We ran r2SCAN with HSE06 band edges on H in an interstitial position in Ag2GaBO4 (space group I-4) and found that its E_CBM - E(+/0) is 0.04 eV.

When BaLaPd2 (space group P4/mmm) is calculated with GGA-PBEsol, the formation energy per atom is -0.63 eV atom⁻¹.

When Rb2TlVI6 (space group R-3) is calculated with r2SCAN+U+rVV10, the electron density-of-states effective mass is 10 mₑ, the conduction-band effective DOS at 300 K is 8.3e+20 cm^-3, the energy separation to the next conduction band of the same spin is 0.96 eV, the hole mass is 3.4 mₑ, the m*_DOS,h is 4.5 mₑ and the effective density of states at the valence band edge at 300 K is 2.4e+20 cm^-3.

We ran r2SCAN+U on Mn2Ta2O7 (space group C2/m) and found that its constant-volume specific heat capacity at 298 K is 0.366 kJ/(kg K).

When Te in dilute solid solution in ScB12 (space group Fm-3m) is calculated with r²SCAN (remark: it replaces Sc; with a chemical potential of -2.95 eV for the replaced atom), the impurity solution energy relative to its pure element is 5.50 eV.

We ran HSE on ScZrN2 (space group P4/mmm) (uniaxially strained by -1% along [110]) and found that its near-Fermi-level density of states (DOS, window half-width ≈ 0.2 eV) is 0.183 states/eV per atom, its average vF is 10.53 10⁵ m/s, its E_strained − E_unstrained is 1.695 meV per atom and its stress along the uniaxial loading direction (positive for tension) is -5.042 GPa.

We ran r2SCAN+rVV10 on HPO3 (space group P21/c) and found that its effective mass mn* for electrons 4° away from the c axis is 0.35 mₑ, its electron effective mass along b is 0.81 mₑ and its me* (4° from a*) is 0.84 mₑ.

When K4MgBr6 (space group R-3c) (at a temperature of 300 K) is calculated with r2SCAN+rVV10, the lattice component of thermal conductivity (κl) is 0.51 W/(m K), the lattice thermal conductivity κ_pure of isotopically pure material is 0.51 W/(m K), the lattice thermal conductivity of a polycrystal with 100 nm grains is 0.46 W/(m K), the lattice heat diffusivity is 0.40 mm²/s, the isochoric volumetric heat capacity is 1.27 MJ/(m³ K) and the heat-capacity-weighted mean anharmonic linewidth relative to frequency (%) is 6.7.

We ran r²SCAN on CaCu5-type SrCu5 and found that its phonon cutoff frequency is 248 cm⁻¹, its mean phonon frequency is 141 cm⁻¹, its Debye characteristic temperature from the first moment of the phonon spectrum is 271 K, its max. phononic bandgap width is 0 cm⁻¹, its ZPVE is 26.3 meV per atom and its constant-volume specific heat capacity at 298 K is 0.354 kJ/(kg K).

We ran HSE on SrCu(SeO3)2 (space group C2/c) and found that its calculated energy band gap is 4.03 eV.

When KTlSO4 (space group P21/m) is calculated with r²SCAN, the principal component of the electric field gradient at the potassium site is -1.97 ×10²¹ V/m², the EFG asymmetry parameter η at the K site is 0.20, the K quadrupolar coupling magnitude is 2.88 MHz, the highest K NQR frequency is 1.45 MHz, the principal component of the electric field gradient at the thallium site is 2.10 ×10²¹ V/m² and the EFG asymmetry parameter η at the Tl site is 0.47.

When Cs2NaTi3F12 (space group R-3m) is calculated with r2SCAN+U, the Bader volume averaged over Cs sites is 39.6 Å3, the Bader volume averaged over Na sites is 8.1 Å3, the Bader volume averaged over Ti sites is 8.1 Å3 and the Bader volume averaged over F sites is 16.1 Å3.

We ran r²SCAN on TiFePtZn (space group F-43m) and found that its Néel transition temperature is 361 K, its MFA critical temperature Tc is 505 K, its Weiss constant θ is -200 K, its magnon bandwidth W is 261 meV and its maximum magnon velocity is 67 km s⁻¹.

We ran r2SCAN+rVV10 on C7H9NOS (space group P21/c) and found that its hull distance is 191 meV per atom, its cohesive energy per atom is 4.65 eV atom⁻¹ and its mass per unit volume is 1.42 g/cc.

When the (02-21) KIrF6 surface (space group R-3) (terminated by F over half a plane of K and F, from the bulk band edges) is calculated with r²SCAN, the surface EA is 6.47 eV.

We ran PET-OMat-S (machine-learned potential) on ZrRhPdCu (space group Pmmm) and found that its modulus of rigidity (Hill average) is 76.40 GPa, its E_Hill is 199.3 GPa, its νH is 0.304, its longitudinal wave velocity of the polycrystalline aggregate is 5.253 km s⁻¹, its aggregate shear-wave velocity VS is 2.787 km s⁻¹ and its elastic Debye temperature θD is 373.0 K.

We ran HSE on Sc2Se2Te (space group Immm) (biaxially strained by +1.5% in the (100) plane, cell otherwise fixed) and found that its calculated lowest direct band-gap energy E_dir is 2.151 eV.

We ran r2SCAN+U on CuMgMn3O8 (space group C2/m) and found that its local magnetic moment on Cu is -0.92 μ_B.

We ran GGA-PBEsol on Mg2CdSc6In3 (space group C2/m) (remark: doubtful: the cell and its end members may not have kept one structure) and found that its mixing enthalpy with respect to P4/mmm MgSc2In and P4/mmm CdSc2In is 5.822 meV per atom.

We ran r²SCAN on Nb6FeAl (space group Pm-3) and found that its fractional change in magnetic moment per fractional change in volume is 1.87 and its bulk modulus of elasticity is 169 GPa.

We ran MACE-MPA-0 (machine-learned potential) on K5AuBi2 (space group R-3m) and found that its elastic constant C44 is 2.93 GPa and its νH is 0.343.

When La3FeO6 (space group Cmc21) (at 600 K) is calculated with r2SCAN+U, the median MFP of heat-carrying phonons is 21 nm, the median vg (heat carriers) is 2.6 km s⁻¹ and the median lifetime of the phonons responsible for heat conduction is 5.7 ps.

We ran MVS on the (101) surface of Y5Ru4Ni (space group P4/mmm) (6.6 Å film) and found that its near-Fermi-level density of states (DOS, window half-width ≈ 0.2 eV) is 0.873 states/eV per atom.

When Rb2PuSbTe4 (space group P2/m) is calculated with r2SCAN+rVV10, the magnetic moment per atom is 0.00 μ_B/atom.